{"formula": "AgAuS", "sg": "Pbcm", "xc": "r²SCAN+rVV10", "cell volume V [Å³]": 283.7, "number of atoms in the cell": 12}
{"formula": "GaAs", "sg": "P63/mmc", "xc": "GGA-PBE", "unit cell volume (4 atoms) [Å³]": 79.39}
{"formula": "monoclinic AgMnP2Se6", "sg": "No. 5", "xc": "r²SCAN+rVV10", "cell volume (Z = 2) [Å³]": 470.6, "volume per atom [Å³]": 23.53}
{"formula": "CsYCdSe3", "sg": "Cmcm", "xc": "HSE", "volume of the conventional unit cell (24 atoms) [Å³]": 776.2, "volume per atom [Å³]": 32.34}
{"formula": "orthorhombic ordered Zr1.5Ti0.5As", "sg": "No. 71", "xc": "r²SCAN", "volume of the conventional unit cell (12 atoms) [Å³]": 225.4, "volume per atom [Å³]": 18.78}
{"formula": "monoclinic Pd10ZnCd", "sg": "No. 12", "xc": "MACE-MPA-0 (machine-learned potential)", "cell volume [Å³]": 376.3, "number of formula units Z": 2, "volume per atom [Å³]": 15.68}
{"formula": "Ir8As23S", "sg": "Pm", "xc": "r²SCAN", "cell volume V (32 atoms) [Å³]": 616.6}
{"formula": "cubic caesium hexafluorosilicate", "sg": "No. 225", "xc": "GGA-PBEsol", "unit cell volume (36 atoms) [Å³]": 693.4}
{"formula": "monoclinic tungsten violet oxide", "xc": "RPBE", "unit cell volume (67 atoms) [Å³]": 919.2}
{"formula": "Ti8Rh", "sg": "I4/mmm", "xc": "MACE-MPA-0 (machine-learned potential)", "unit cell volume [Å³]": 294.8, "number of atoms in the cell": 18}
{"formula": "orthorhombic ZrTa2C3", "sg": "No. 70", "xc": "r²SCAN", "unit-cell volume (Z = 16) [Å³]": 1120}
{"formula": "ScPt2Zn", "sg": "Fm-3m", "xc": "r²SCAN", "unit cell volume (Z = 4) [Å³]": 253.6}